[r2SCAN] PuRhBi in Pnma: formation energy = -0.64 eV/atom
[r2SCAN] Ir2ZnIn in P4/mmm: states at the Fermi level = 0.24 per eV per atom
[r2SCAN+rVV10] Amm2 BaTiO3(100) on Ia-3 Mg3P2(100): work of separation = 0.91 J/m², shortest distance across = 2.02 Å, interface dipole = 0.34 eV
[r2SCAN] MnPt2 in I41/amd: mean on site force constant (Mn) = 120 N/m, mean on site force constant (Pt) = 185 N/m
[r2SCAN+rVV10] Ga2Te3 in Cc, evaluated at temperature T = 600 K: lattice thermal conductivity (a) = 1.6 W/(m K), lattice thermal conductivity (b) = 1.2 W/(m K), lattice thermal conductivity (c) = 1.7 W/(m K)
[r2SCAN] Dy2O2S in P-3m1: bulk modulus = 132 GPa
[r2SCAN] Sr7V4Te12O41 in P-1: mean Bader charge (Sr) = 1.68 e, mean Bader charge (V) = 2.25 e, mean Bader charge (Te) = 2.41 e, mean Bader charge (O) = -1.21 e
[r2SCAN+rVV10] amorphous Hf51Ti49 oxide (remark: a learned potential made the glass): density = 6.911 g/cm³, Young's modulus = 122.311 GPa, mean coordination of the cations = 6.080, mean bond length = 2.031 Å, formation energy = -3.513 eV/atom
[r2SCAN] Cu2.25Ag0.75PSe4 in Pmn21, random alloy: mean nearest neighbour distances (Cu–Se) = 2.42 Å, mean nearest neighbour distances (Ag–Se) = 2.61 Å
[MACE-MPA-0 (machine-learned potential)] Pd4Si in P4/nmm: formation energy = -0.46 eV/atom
[PBEsol] trigonal BaSi2 in P-3m1, +0.75% biaxial strain in the (10-10) plane: lowest optical phonon at the zone centre (negative if imaginary) = 140.7 cm⁻¹
[r2SCAN+rVV10 with HSE06 band edges] P-4m2 InGaP2(100) [zincblende (110)] on I-42d CuGaSe2(110): valence offset (film less substrate) = -0.0477 eV, conduction offset (film less substrate) = 0.369 eV
[r2SCAN] Hf2Pt3Cu in P4mm: permittivity at 633 nm (ε1) = 9.3, permittivity at 633 nm (ε2) = 7.3
[r2SCAN+rVV10] LiTlPaCl6 in P-31c: field gradient Vzz (Li) = -0.015 ×10²¹ V/m², field gradient's asymmetry (Li) = 0.00, quadrupole coupling size (Li) = 0.015 MHz, highest NQR line (Li) = 0.007 MHz, field gradient Vzz (Tl) = -2.41 ×10²¹ V/m², field gradient's asymmetry (Tl) = 0.00
[HSE06] Ag2AlBSe4 in I-4: computed smallest direct gap = 2.405 eV
[r2SCAN] Yb3Pt2Ga9 in Immm: plasma frequency = 2.79 eV, rms Fermi velocity = 3.37 ×10⁵ m/s, resistivity times mean free path = 23.7 ×10⁻¹⁶ Ω m², lowest plasma frequency = 2.45 eV, highest plasma frequency = 3.22 eV, resistivity times mean free path along best axis = 18.6 ×10⁻¹⁶ Ω m²
[r2SCAN] Ti2CrCo in Fm-3m, (110) slab, 4.2-Å-thick slab (remark: doubtful): density of states within about 0.2 eV of the Fermi level = 0.799 states/eV per atom, spin polarisation near the Fermi level = -2.58 %, largest spin moment on one atom = 3.332 μB
[r2SCAN] SrInSn4 in F-43m: wavelength (dip in reflectance) = 500 nm, reflectance (dip in reflectance) = 72 %
[r2SCAN] Ca4SnS5 in I4, at 300 K: frequency below which heat is carried (50%) = 68 cm-1, frequency below which heat is carried (90%) = 204 cm-1
[r2SCAN] CuPtWO6 in Pc: electron effective mass = 3.40 m_e
[r2SCAN+rVV10] Sr7Sb3O2 in I4/mmm (remark: metallic, and in good metals electrons carry most of the heat): bulk over shear modulus = 1.75, longitudinal sound speed = 4.12 km/s, transverse sound speed = 2.35 km/s, mean sound speed = 2.61 km/s, Debye temperature = 254 K, minimum lattice thermal conductivity = 0.52 W/(m K)
[r2SCAN] Hf13S24 in P-1: elastic constant (C45) = -5.8 GPa, elastic constant (C46) = 3.7 GPa, elastic constant (C56) = 0.8 GPa
[r2SCAN+rVV10] C5H7I3N2 in P-1: computed least direct gap = 1.98 eV, computed band gap with spin-orbit coupling = 1.64 eV
[r2SCAN+rVV10] Zr0.76La0.24O1.88 glass (remark: a learned potential made the glass): density = 5.70 g/cm³